{"compound": "HfW2O8", "space_group": "P-3m1", "method": "r2SCAN+D3(BJ)", "unit-cell volume (11 atoms) [Å³]": 174.0, "volume per atom [Å³]": 15.81}
{"compound": "AlGa3N4", "space_group": "Pmm2", "method": "GFN1-xTB (tight binding)", "unit-cell volume (8 atoms) [Å³]": 102.1, "volume per atom [Å³]": 12.77}
{"compound": "tetragonal Al₃Co₃Nb₂", "space_group": "#99", "method": "r2SCAN meta-GGA", "unit-cell volume (8 atoms) [Å³]": 109.0}
{"compound": "Pd3Pt3NiSn", "space_group": "Amm2", "method": "DFT (PBEsol)", "unit-cell volume [Å³]": 237.0, "number of formula units Z": 2}
{"compound": "KHf2N3", "space_group": "P-3m1", "method": "r2SCAN meta-GGA", "unit-cell volume (Z = 1) [Å³]": 83.16}
{"compound": "monoclinic ordered Ge₀.₇₅Si₀.₂₅O₂", "space_group": "#10", "method": "DFT (PBEsol)", "unit-cell volume (12 atoms) [Å³]": 109.1}
{"compound": "cubic PtPdNb₆", "space_group": "#200", "method": "OFR2", "unit-cell volume (8 atoms) [Å³]": 135.9}
{"compound": "tetragonal AlCd₂Ca₃", "space_group": "#123", "method": "DFT (PBEsol)", "unit-cell volume [Å³]": 156.4, "number of formula units Z": 1, "volume per atom [Å³]": 26.07}
{"compound": "monoclinic CoIrCeSi₂", "space_group": "#5", "method": "DFT (PBEsol)", "unit-cell volume [Å³]": 469.9, "number of formula units Z": 6}
{"compound": "tetragonal BiTiSr₂O₆", "space_group": "#123", "method": "SevenNet-0 (machine-learned potential)", "unit-cell volume [Å³]": 144.7, "number of formula units Z": 1}
{"compound": "orthorhombic PdTh₂Si₃", "space_group": "#69", "method": "r2SCAN+rVV10", "unit-cell volume (48 atoms) [Å³]": 995.0, "volume per atom [Å³]": 20.73}
{"compound": "tetragonal TiLi₄Se₄", "space_group": "#121", "method": "r2SCAN meta-GGA", "unit-cell volume [Å³]": 423.9, "number of atoms in the cell": 18, "volume per atom [Å³]": 23.55}
{"compound": "orthorhombic Re₃SiAs₆", "space_group": "#42", "method": "r2SCAN+rVV10", "unit-cell volume [Å³]": 1316, "number of formula units Z": 8}
{"compound": "zinc-blende SiGe", "space_group": "F-43m", "method": "DFT (PBE)", "unit-cell volume (8 atoms) [Å³]": 175.6}
{"compound": "CoCu", "space_group": "C2/m", "method": "EAM (force field)", "unit-cell volume [Å³]": 91.51, "number of atoms in the cell": 8}
{"compound": "orthorhombic Al₂Zn₃Au₈", "space_group": "#65", "method": "r2SCAN meta-GGA", "unit-cell volume [Å³]": 447.5, "number of formula units Z": 2}
{"compound": "orthorhombic Mo₂TaNb", "space_group": "#65", "method": "DFT-LDA", "unit-cell volume [Å³]": 127.4, "number of formula units Z": 2}
{"compound": "rhombohedral NaHI₂", "space_group": "#166", "method": "DFT (PBE)", "unit-cell volume (hexagonal axes, 12 atoms) [Å³]": 449.4}
{"compound": "hexagonal PdBaSb", "space_group": "#187", "method": "HSE06 hybrid DFT", "unit-cell volume (Z = 1) [Å³]": 90.56}
{"compound": "cubic ordered Cd₀.₂₅Hg₀.₇₅Se", "space_group": "#215", "method": "PET-MAD-S 1.6 (machine-learned potential)", "unit-cell volume (8 atoms) [Å³]": 236.4}
{"compound": "rhombohedral GaBiO₃", "space_group": "#148", "method": "r2SCAN meta-GGA", "unit-cell volume (hexagonal axes, 30 atoms) [Å³]": 464.7}
{"compound": "trigonal Rh₃Mg₂Y", "space_group": "#164", "method": "r2SCAN meta-GGA", "unit-cell volume (Z = 2) [Å³]": 198.0, "volume per atom [Å³]": 16.50}
{"compound": "hexagonal CrMo₂N", "space_group": "#194", "method": "DFT (PBEsol)", "unit-cell volume [Å³]": 97.17, "number of atoms in the cell": 8}
{"compound": "rhombohedral Ti₂MgC", "space_group": "#166", "method": "r2SCAN meta-GGA", "unit-cell volume (hexagonal axes) [Å³]": 184.2, "number of formula units Z": 3, "volume per atom [Å³]": 15.35}
{"compound": "chalcopyrite magnesium silicon phosphide", "method": "r2SCAN meta-GGA", "unit-cell volume [Å³]": 332.4, "number of formula units Z": 4}
{"compound": "tetragonal SnIn₂Ti₅", "space_group": "#139", "method": "DFT (PBEsol)", "unit-cell volume (16 atoms) [Å³]": 286.6}
{"compound": "cubic Ir₃Si₇", "space_group": "#229", "method": "r2SCAN meta-GGA", "unit-cell volume (Z = 4) [Å³]": 590.4}
{"compound": "orthorhombic Na₂KP", "space_group": "#59", "method": "SCAN+rVV10", "unit-cell volume [Å³]": 219.3, "number of formula units Z": 2}
{"compound": "tetragonal Cu₄Au₅Ge", "space_group": "#123", "method": "DFT (PBEsol)", "unit-cell volume [Å³]": 148.7, "number of atoms in the cell": 10}
{"compound": "tetragonal Pd₂GeS₄", "space_group": "#129", "method": "r2SCAN+rVV10", "unit-cell volume (Z = 2) [Å³]": 306.2, "volume per atom [Å³]": 21.87}
{"compound": "monoclinic ordered HgAl₂Ge₀.₅Si₀.₅As₄", "space_group": "#6", "method": "r2SCAN+rVV10", "unit-cell volume (16 atoms) [Å³]": 375.2}
{"compound": "Fe", "space_group": "Fm-3m", "method": "r2SCAN meta-GGA", "remark": "doubtful", "unit-cell volume (4 atoms) [Å³]": 40.20}